Computed values

When BaPtCuZn (space group R3m) is calculated with r2SCAN, the electric field gradient V_zz at Ba is -15.3 ×10²¹ V/m², the quadrupole asymmetry parameter for barium is 0.00, the modulus of the barium nuclear quadrupole coupling e²Qq/h is 87.0 MHz, the maximum barium nuclear quadrupole resonance (NQR) frequency is 43.5 MHz, the electric field gradient V_zz at Cu is 6.34 ×10²¹ V/m² and the quadrupole asymmetry parameter for copper is 0.00.

We ran r2SCAN on tetragonal HfZrCo4B4 (space group P4/mmm, No. 123) and found that its number of electrons in occupied 2p states per B atom is 2.7 and its centre of gravity of the occupied B 2p states with respect to the Fermi energy is -3.90 eV.

When Mo4Mn2Zn3C3 (space group C2/c) is calculated with r2SCAN, the plasma energy ħω_p is 2.54 eV, the √⟨v_F²⟩ is 2.53 ×10⁵ m/s, the bulk resistivity × electron mean free path is 20.9 ×10⁻¹⁶ Ω m², the minimum plasma frequency is 1.75 eV, the highest plasma frequency ω_p in any direction is 2.88 eV and the product of bulk resistivity and mean free path (ρ_0λ) along the optimal axis is 16.6 ×10⁻¹⁶ Ω m².

We ran r2SCAN on cubic BaO (space group I-43d, No. 220) and found that its ion-clamped dielectric constant (r²SCAN) is 3.71. Measurements on BaO (Fm-3m) find an electronic permittivity of 4 (square of refractive index).

We ran r2SCAN on the (110) surface of tetragonal HfTi2V2N5 (space group I4/mmm, No. 139) (film thickness 8.5 Å) and found that its specific surface energy is 1.30 J/m².

When tetragonal ScMg2Sn (space group P4/mmm, No. 123) is calculated with r2SCAN, the interband imaginary permittivity ε″ at 3 eV is 14 and the interband imaginary permittivity ε″ at 5 eV is 8.6.

We ran r²SCAN+rVV10 on Fr2ThI6 (space group Fm-3m) and found that its electron DOS effective mass is 7.6 m₀, its effective conduction band density of states (300 K) is 5.3e+20 cm⁻³, its E_CB2 − E_CB1 is 0.00 eV, its m_h is 1.2 m₀, its m_h* (DOS) is 5.1 m₀ and its effective density of states in the valence band at 300 K is 2.9e+20 cm⁻³.

When monoclinic Ca2Pd2Ga (space group C2/c, No. 15) is calculated with r2SCAN, the electronic DOS at the Fermi energy is 0.23 per eV per atom.

When trigonal Li3LuP2 (space group P-3m1, No. 164) is calculated with r2SCAN, the calculated lowest direct bandgap is 1.66 eV.

When monoclinic Cu2ZnSiSeS3 (space group Cm, No. 8) is calculated with r2SCAN, the ρ_calc is 4.41 g/cm3, the decomposition energy ΔE_d (compound minus competing phases) is 10 meV/atom and the energy of cohesion is 3.79 eV per atom.

When rhombohedral Y8AsTe4S3 (space group R-3m, No. 166) is calculated with r²SCAN+rVV10, the average QTAIM charge of Y is 1.67 e, the average QTAIM charge of As is -2.11 e, the average QTAIM charge of Te is -1.44 e and the average QTAIM charge of S is -1.84 e.

When rock-salt CsH is calculated with HSE06, the calculated E_gap is 3.22 eV. In experiments on it, the band gap is 4.4 eV (at zero pressure).

When KBe2GaCl6 (space group C2/c) is calculated with r²SCAN+rVV10, the electric field gradient V_zz at K is -0.90 ×10²¹ V/m², the quadrupole asymmetry parameter for potassium is 0.33, the modulus of the potassium nuclear quadrupole coupling e²Qq/h is 1.32 MHz, the maximum potassium nuclear quadrupole resonance (NQR) frequency is 0.670 MHz, the electric field gradient V_zz at Be is -0.29 ×10²¹ V/m² and the quadrupole asymmetry parameter for beryllium is 0.45.

When monoclinic ZrHfS3Se (space group Cm, No. 8) is calculated with HSE06+D3(BJ), the calculated E_gap is 1.33 eV.

When monoclinic LiSiS2 (space group P2/m, No. 10) is calculated with HSE06, the calculated E_gap is 2.95 eV.

We ran r2SCAN on the (10-12) surface of hexagonal Ti3W2B4C3 (space group P-6m2, No. 187) and found that its specific surface energy is 2.71 J/m².